formula & symmetry & case & lab value & method & remark & result \\
\hline
Y2ScAlS6 & R3 & - & - & r²SCAN & - & electric field gradient V$_{zz}$ at Sc -0.157 ×10²¹ V/m²; (V$_{xx}$ − V$_{yy}$)/V$_{zz}$ at the Sc site 0.00; magnitude of the Sc quadrupole coupling constant 0.835 MHz; highest NQR transition frequency for Sc 0.179 MHz; electric field gradient V$_{zz}$ at Al 0.07 ×10²¹ V/m²; (V$_{xx}$ − V$_{yy}$)/V$_{zz}$ at the Al site 0.00 \\
wolframite-type magnesium tungstate & P2/c, no. 13 & - & highest zone-centre phonon 916.8 cm⁻¹ (wolframite, 298 K, highest Raman-active mode, Ag; infrared modes not listed, Raman spectroscopy) & PET-OMAD, harmonic, on a structure that the potential relaxed and DFT didn't & without LO-TO splitting & highest phonon wavenumber at q = 0 (without LO–TO splitting) 897 cm^-1 \\
Li$_{2}$RaSiSe$_{4}$ & I$\bar{4}$2m, no. 121 & - & - & GGA-PBEsol & - & electron band mass 0.40 m_0 \\
rubidium yttrium selenide RbYSe$_{2}$ & R3m, no. 160 & - & - & PET-OMat-S (machine-learned potential) & - & E$_{f}$ -1.74 eV atom⁻¹ \\
Fe2In3 & P-3m1 & - & - & r²SCAN & - & calculated bandgap 0.00 eV \\
silver manganese chloride AgMn$_{2}$Cl$_{8}$ & P$\bar{1}$, no. 2 & - & - & r²SCAN+U+rVV10 & - & E(VB) − E(VB−1) in the spin channel of the valence-band maximum 0.09 eV \\
thallium aluminum sulfate (TlAl(SO$_{4}$)$_{2}$) & P$\bar{3}$m1, no. 164 & (01$\bar{1}$2) surface, O-terminated, with O, S, 2 O, O, TlAl, O and S beneath & - & r²SCAN & - & O surface-atom displacement along the outward normal, referenced to the slab center -2.75 Å \\
hafnium germanate (HfGeO$_{4}$) & Cmmm, no. 65 & +1% biaxial strain parallel to (001) & - & r²SCAN & without LO-TO splitting & highest phonon wavenumber at q = 0 (without LO–TO splitting) 806 cm^-1 \\
Mo$_{2}$(PO$_{4}$)$_{3}$ & P$\bar{1}$, no. 2 & - & - & r²SCAN+U & - & m$_{e}$* (DOS) 15 m_0; N$_{C}$ (300 K) 1.5e+21 cm⁻³; spacing of the two lowest conduction bands in the spin channel of the CBM 0.01 eV; hole mass 48 m_0; m$_{dh}$* 23 m_0; N$_{V}$ (300 K) 2.8e+21 cm⁻³ \\
LaRuCuB2 & I-4m2 & - & - & HSE & - & atomic volume 14.5 A^3/atom \\
LiCa$_{2}$IO$_{6}$ & P2$_{1}$/c, no. 14 & - & - & r²SCAN & - & electric field gradient V$_{zz}$ at Li -0.046 ×10²¹ V/m²; (V$_{xx}$ − V$_{yy}$)/V$_{zz}$ at the Li site 0.49; magnitude of the Li quadrupole coupling constant 0.045 MHz; highest NQR transition frequency for Li 0.023 MHz; electric field gradient V$_{zz}$ at Ca -2.26 ×10²¹ V/m²; (V$_{xx}$ − V$_{yy}$)/V$_{zz}$ at the Ca site 0.32 \\
SrAl2GeO6 & C2/c & Li on Sr's site & - & r²SCAN with HSE06 band edges & further charges may be stable & ZPL of the conduction-band-to-defect transition (initial charge state 0) 4.12 eV; reorganisation energy λ for electron capture by a centre of charge 0 1.57 eV; avg. phonon energy (e⁻ capture at q = 0) 63 meV; lower bound on the Huang–Rhys factor S for electron capture in charge state 0 24.9; classical nonradiative multiphonon (NMP) barrier for electron capture in charge state 0 1.04 eV; PL band maximum ħω_max for radiative capture of a CBM electron in charge state 0 2.55 eV \\
Sr$_{12}$Zn$_{6}$In intermetallic & Im$\bar{3}$, no. 204 & - & - & r²SCAN & - & electron count per formula unit in the interstitial region 0.98 \\
perovskite MgGeO3 & Pnma & - & - & r²SCAN & - & r2SCAN electronic dielectric constant 3.71 \\
Cs$_{4}$PaO$_{2}$(CO$_{3}$)$_{3}$ & C2/c, no. 15 & - & - & r²SCAN & - & average second-order on-site IFC of Cs atoms 32 N/m; average second-order on-site IFC of Pa atoms 470 N/m; average second-order on-site IFC of C atoms 809 N/m; average second-order on-site IFC of O atoms 314 N/m \\
rutile vanadium dioxide & P4$_{2}$/mnm, no. 136 & +1.5% biaxial strain parallel to (110) & - & rev-vdW-DF2 & - & magnetization M 0.33 Bohr magnetons per atom \\